DFT results

At the DFT-r2SCAN level, In5GaPAs5 in P3m1 shows a volume of the unit cell of 325.3 Å³, a number of atoms in the cell of 12 and a volume per atom of 27.11 Å³. According to DFT (LDA), NiCuAs (nickel copper arsenide) in F-43m has a unit cell volume of 160.7 Å³ and a number of atoms in the cell of 12. At the DFT-r2SCAN level, NbV2Si (niobium vanadium silicide) in Ama2 shows a unit cell volume of 226.1 Å³ and a number of atoms in the cell of 16. According to DFT-r2SCAN, Pb2As2O7 in C2/m has a volume of the conventional unit cell (Z = 2) of 363.4 Å³ and a volume per atom of 16.52 Å³. According to DFT-PBEsol, Bi2Sb2SeTe5 in Cm has a cell volume of 637.3 Å³, a number of atoms in the cell of 20 and a volume per atom of 31.86 Å³. At the PBE+D3(BJ) level, In3GaSe4 in Pm shows a volume of the unit cell of 223.0 Å³ and a number of formula units Z of 1. According to r²SCAN+rVV10, KCeInSe3 (potassium cerium indium selenide) in P21/m has a conventional cell volume of 367.9 Å³ and a number of formula units Z of 2. According to HSEsol, GeSbTe in P3m1 has a unit cell volume of 166.1 Å³ and a number of formula units Z of 2. At the HSE12+SOC level, SrBiAgSe3 (strontium bismuth silver selenide) in Cmcm shows a unit-cell volume (24 atoms) of 635.2 Å³. At the r²SCAN+SOC level, PtCu in P4/nmm shows a conventional cell volume (4 atoms) of 53.60 Å³. At the DFT-PBEsol level, C3Si5 in R3m shows a unit-cell volume (hexagonal axes) of 293.0 Å³ and a number of formula units Z of 3. According to PET-MAD-S 1.6 (machine-learned potential), the Ti-Ru-Rh-Zn compound TiRuRhZn in P4mm has a volume of the conventional unit cell (4 atoms) of 55.79 Å³ and a volume per atom of 13.95 Å³. According to DFT-HSE06, the Au-Al compound Au8Al in I4/mmm has a unit cell volume (18 atoms) of 310.3 Å³. According to DFT-r2SCAN, the Ba-Pt-Zn compound BaPtZn3 in Imma has a conventional cell volume (20 atoms) of 449.8 Å³. According to DFT-r2SCAN, the Pt-Cu-Al compound Pt4Cu3Al2 in P-3m1 has a unit cell volume (Z = 1) of 122.0 Å³. According to EAM (force field), the Ti-Ag compound Ti3Ag in Pm-3m has a volume of the conventional unit cell (Z = 1) of 71.94 Å³. At the DFT-r2SCAN level, the Ni-Zn compound NiZn2 in Cmcm shows a volume of the unit cell (Z = 4) of 146.9 Å³. According to DFT-r2SCAN, CaFe2O4-type MgAl2O4 has a unit cell volume of 239.4 Å³ and a number of formula units Z of 4. According to OFR2, rock-salt YbTe has a cell volume V (8 atoms) of 235.6 Å³. At the rev-vdW-DF2 level, CsCl-type ScAg shows a volume of the unit cell (Z = 1) of 39.48 Å³. At the DFT-r2SCAN level, LaNiCuGaSn in P4/nmm shows a unit-cell volume of 192.6 Å³ and a number of atoms in the cell of 10. According to DFT-r2SCAN, BeCdSn2As4 (beryllium cadmium tin arsenide) in I-4 has a unit cell volume of 401.9 Å³ and a number of atoms in the cell of 16. According to PET-OMATPES (a learned potential that was trained on r²SCAN), at its own relaxed structure and not DFT's, monoclinic GeP has a volume of the unit cell (24 atoms) of 549.8 Å³. According to r²SCAN+D3(BJ)-ATM+SOC, SrScCuSeTe2 in Cmcm has a unit cell volume of 612.6 Å³ and a number of formula units Z of 4. According to DFT-HSE06, Cd3SeI4 in P1 has a cell volume (Z = 1) of 324.6 Å³ and a volume per atom of 40.58 Å³. According to DFT-PBEsol, the Ta-Zn compound TaZn7 in Fm-3m has a unit cell volume of 467.7 Å³ and a number of formula units Z of 4. At the DFT-r2SCAN level, the Ti-Ir-Ga compound Ti2Ir3Ga in P4/mmm shows a cell volume V (Z = 1) of 87.98 Å³ and a volume per atom of 14.66 Å³. According to PET-OMat-S (machine-learned potential), Co2Ni2SiGe3 in Pm has a cell volume V of 104.5 Å³ and a number of atoms in the cell of 8. At the PET-OMat-S (machine-learned potential) level, the Ti-Ir-Al compound Ti2IrAl8 in P4/mmm shows a unit cell volume of 179.0 Å³ and a number of atoms in the cell of 11. At the PET-OMAD-S (machine-learned potential) level, Pd2GeSi in Pmc21 shows a unit cell volume of 121.4 Å³ and a number of formula units Z of 2. According to PBE+D3(BJ), Sb2O2BrI in P4mm has a unit cell volume of 127.9 Å³, a number of formula units Z of 1 and a volume per atom of 21.32 Å³. According to DFT-PBEsol, TaMo2BC in Pmc21 has a unit cell volume of 114.4 Å³, a number of atoms in the cell of 10 and a volume per atom of 11.44 Å³.